Task: estimate the r2SCAN + SOC result for electrons in LaAsP4 (space group P21/m) (remark: The undoped crystal's own electrons and holes change the coefficient by 10 μV/K or more up to 10¹⁹ per cm³ at 600 K and up to 10²⁰ at 900 K, and the second set's often at heavier doping and lower temperature too. Those values hang on the gap, and on giving electrons and holes the same relaxation time. r2SCAN usually makes a gap too narrow. HSE06 gives these bands a gap of 0.63 eV).
Answer: Seebeck coefficient α for a doping density of 1e+18/cm³ at 600 K -126 μV/K, Seebeck coefficient α for a doping density of 1e+19/cm³ at 600 K -230 μV/K and Seebeck coefficient α for a doping density of 1e+20/cm³ at 600 K -133 μV/K

Task: estimate the HSE06 + SOC result for holes in the valence band of Ca4PdO6 (space group No. 167).
Answer: Seebeck coefficient α for a doping density of 1e+18/cm³ at 600 K 813 μV/K, Seebeck coefficient α for a doping density of 1e+19/cm³ at 600 K 615 μV/K, Seebeck coefficient α for a doping density of 1e+20/cm³ at 600 K 417 μV/K and Seebeck coefficient α for a doping density of 1e+21/cm³ at 600 K 221 μV/K

Task: estimate the HSE06 + SOC result for mobile electrons in black phosphorus.
Answer: Seebeck coefficient α for a doping density of 1e+18/cm³ at 600 K -412 μV/K, Seebeck coefficient α for a doping density of 1e+19/cm³ at 600 K -301 μV/K, Seebeck coefficient α for a doping density of 1e+20/cm³ at 600 K -168 μV/K and Seebeck coefficient α for a doping density of 1e+21/cm³ at 600 K -75 μV/K

Task: estimate the r2SCAN + SOC result for mobile electrons in FePSe (space group No. 14) (remark: The undoped crystal's own electrons and holes change the coefficient by 10 μV/K or more up to 10¹⁸ per cm³ at 300 K, up to 10²⁰ at 600 K and up to 10²⁰ at 900 K, and the second set's often at heavier doping and lower temperature too. Those values, of which some even have their sign reversed, hang on the gap, and on giving electrons and holes the same relaxation time. r2SCAN usually makes a gap too narrow. HSE06 gives these bands a gap of 0.94 eV).
Answer: Seebeck coefficient α for a doping density of 1e+18/cm³ at 600 K 12 μV/K, Seebeck coefficient α for a doping density of 1e+19/cm³ at 600 K -109 μV/K, Seebeck coefficient α for a doping density of 1e+20/cm³ at 600 K -279 μV/K and Seebeck coefficient α for a doping density of 1e+21/cm³ at 600 K -135 μV/K